DFT results

Q: What does HSE06 hybrid DFT give for conduction-band electrons in TmAgSn intermetallic [No. 186]?
A: The thermopower at 300 K for a doping level of 1e+18 cm⁻³ is -11 μV/K, the thermopower at 300 K for a doping level of 1e+19 cm⁻³ is -11 μV/K, the thermopower at 300 K for a doping level of 1e+20 cm⁻³ is -11 μV/K and the thermopower at 300 K for a doping level of 1e+21 cm⁻³ is -11 μV/K.

Q: What does HSE06 + spin-orbit coupling give for electrons in LaZr3F15 [R3m] (remark: The electrons are so heavy that they may hop rather than move in bands, which the calculation assumes)?
A: The thermopower at 300 K for a doping level of 1e+18 cm⁻³ is -787 μV/K, the thermopower at 300 K for a doping level of 1e+19 cm⁻³ is -589 μV/K, the thermopower at 300 K for a doping level of 1e+20 cm⁻³ is -390 μV/K and the thermopower at 300 K for a doping level of 1e+21 cm⁻³ is -190 μV/K.

Q: What does HSE06 + spin-orbit coupling give for holes in Sr2AuAs (strontium gold arsenide) [No. 225]?
A: The thermopower at 300 K for a doping level of 1e+18 cm⁻³ is 448 μV/K, the thermopower at 300 K for a doping level of 1e+19 cm⁻³ is 255 μV/K, the thermopower at 300 K for a doping level of 1e+20 cm⁻³ is 99 μV/K and the thermopower at 300 K for a doping level of 1e+21 cm⁻³ is 51 μV/K.

Task: estimate the HSE06 + spin-orbit coupling result for conduction-band electrons in paraelectric NbLiO3.
Answer: thermopower at 300 K for a doping level of 1e+18 cm⁻³ -622 μV/K, thermopower at 300 K for a doping level of 1e+19 cm⁻³ -424 μV/K, thermopower at 300 K for a doping level of 1e+20 cm⁻³ -235 μV/K and thermopower at 300 K for a doping level of 1e+21 cm⁻³ -85 μV/K

Q: What does HSE06 + spin-orbit coupling give for electrons in Ba8PtSi2O14 [C2/m]?
A: The thermopower at 300 K for a doping level of 1e+18 cm⁻³ is -702 μV/K, the thermopower at 300 K for a doping level of 1e+19 cm⁻³ is -503 μV/K, the thermopower at 300 K for a doping level of 1e+20 cm⁻³ is -304 μV/K and the thermopower at 300 K for a doping level of 1e+21 cm⁻³ is -97 μV/K.

Q: What does r2SCAN + spin-orbit coupling give for conduction-band electrons in stillwellite-type PbBPO5?
A: The thermopower at 300 K for a doping level of 1e+18 cm⁻³ is -632 μV/K, the thermopower at 300 K for a doping level of 1e+19 cm⁻³ is -434 μV/K, the thermopower at 300 K for a doping level of 1e+20 cm⁻³ is -240 μV/K and the thermopower at 300 K for a doping level of 1e+21 cm⁻³ is -74 μV/K.

Task: estimate the r2SCAN + spin-orbit coupling result for holes in monoclinic BiBaO3 [No. 12] (remark: The undoped crystal's own electrons and holes change the coefficient by 10 μV/K or more up to 10¹⁸ per cm³ at 300 K, up to 10²⁰ at 600 K and up to 10²⁰ at 900 K, and the second set's often at heavier doping and lower temperature too. Those values, of which some even have their sign reversed, hang on the gap, and on giving electrons and holes the same relaxation time. r2SCAN usually makes a gap too narrow. HSE06 gives these bands a gap of 0.59 eV).
Answer: thermopower at 300 K for a doping level of 1e+18 cm⁻³ 386 μV/K, thermopower at 300 K for a doping level of 1e+19 cm⁻³ 433 μV/K, thermopower at 300 K for a doping level of 1e+20 cm⁻³ 240 μV/K and thermopower at 300 K for a doping level of 1e+21 cm⁻³ 65 μV/K

Task: estimate the r2SCAN + spin-orbit coupling result for electrons in Er2O2(CN2) [P-3m1].
Answer: thermopower at 300 K for a doping level of 1e+18 cm⁻³ -451 μV/K, thermopower at 300 K for a doping level of 1e+19 cm⁻³ -258 μV/K, thermopower at 300 K for a doping level of 1e+20 cm⁻³ -97 μV/K and thermopower at 300 K for a doping level of 1e+21 cm⁻³ -38 μV/K

Q: What does r2SCAN + spin-orbit coupling give for holes in Ba2Ge5N8 [No. 31]?
A: The thermopower at 300 K for a doping level of 1e+18 cm⁻³ is 697 μV/K, the thermopower at 300 K for a doping level of 1e+19 cm⁻³ is 499 μV/K, the thermopower at 300 K for a doping level of 1e+20 cm⁻³ is 300 μV/K and the thermopower at 300 K for a doping level of 1e+21 cm⁻³ is 97 μV/K.

Q: What does HSE06 + spin-orbit coupling give for conduction-band electrons in Ge2TeSe [No. 160]?
A: The thermopower at 300 K for a doping level of 1e+18 cm⁻³ is -461 μV/K, the thermopower at 300 K for a doping level of 1e+19 cm⁻³ is -271 μV/K, the thermopower at 300 K for a doping level of 1e+20 cm⁻³ is -109 μV/K and the thermopower at 300 K for a doping level of 1e+21 cm⁻³ is -28 μV/K.

Q: What does r2SCAN + spin-orbit coupling give for conduction-band electrons in InS (indium sulfide) [No. 58]?
A: The thermopower at 300 K for a doping level of 1e+18 cm⁻³ is -442 μV/K, the thermopower at 300 K for a doping level of 1e+19 cm⁻³ is -248 μV/K and the thermopower at 300 K for a doping level of 1e+20 cm⁻³ is -91 μV/K.

Q: What does r2SCAN + spin-orbit coupling give for holes in CsAgCl3 (cesium silver chloride) [No. 139] (remark: The undoped crystal's own electrons and holes change the coefficient by 10 μV/K or more up to 10²¹ per cm³ at 300 K, up to 10²¹ at 600 K and up to 10²¹ at 900 K, and the second set's often at heavier doping and lower temperature too. Those values, of which some even have their sign reversed, hang on the overlap, and on giving electrons and holes the same relaxation time. r2SCAN can close a real gap. HSE06 gives these bands no gap)?
A: The thermopower at 300 K for a doping level of 1e+18 cm⁻³ is -9 μV/K, the thermopower at 300 K for a doping level of 1e+19 cm⁻³ is -8 μV/K, the thermopower at 300 K for a doping level of 1e+20 cm⁻³ is -8 μV/K and the thermopower at 300 K for a doping level of 1e+21 cm⁻³ is 3 μV/K.

Q: What does HSE06 + spin-orbit coupling give for holes in Ag2Ba2SbP [No. 187]?
A: The thermopower at 300 K for a doping level of 1e+18 cm⁻³ is 279 μV/K, the thermopower at 300 K for a doping level of 1e+19 cm⁻³ is 117 μV/K and the thermopower at 300 K for a doping level of 1e+20 cm⁻³ is 49 μV/K.

Q: What does HSE06 + spin-orbit coupling give for electrons in TlClO3 [R3m]?
A: The thermopower at 300 K for a doping level of 1e+18 cm⁻³ is -580 μV/K, the thermopower at 300 K for a doping level of 1e+19 cm⁻³ is -383 μV/K, the thermopower at 300 K for a doping level of 1e+20 cm⁻³ is -197 μV/K and the thermopower at 300 K for a doping level of 1e+21 cm⁻³ is -78 μV/K.

Q: What does r2SCAN + spin-orbit coupling give for holes in SnZnCu2Te2Se2 [No. 42] (remark: The undoped crystal's own electrons and holes change the coefficient by 10 μV/K or more up to 10²⁰ per cm³ at 300 K, up to 10²⁰ at 600 K and up to 10²¹ at 900 K, and the second set's often at heavier doping and lower temperature too. Those values hang on the overlap, and on giving electrons and holes the same relaxation time. r2SCAN can close a real gap. HSE06 gives these bands a gap of 0.19 eV)?
A: The thermopower at 300 K for a doping level of 1e+18 cm⁻³ is 16 μV/K, the thermopower at 300 K for a doping level of 1e+19 cm⁻³ is 19 μV/K, the thermopower at 300 K for a doping level of 1e+20 cm⁻³ is 34 μV/K and the thermopower at 300 K for a doping level of 1e+21 cm⁻³ is 51 μV/K.

Q: What does HSE06 + spin-orbit coupling give for conduction-band electrons in PdK4P2S8 [No. 2]?
A: The thermopower at 300 K for a doping level of 1e+18 cm⁻³ is -642 μV/K, the thermopower at 300 K for a doping level of 1e+19 cm⁻³ is -444 μV/K, the thermopower at 300 K for a doping level of 1e+20 cm⁻³ is -247 μV/K and the thermopower at 300 K for a doping level of 1e+21 cm⁻³ is -61 μV/K.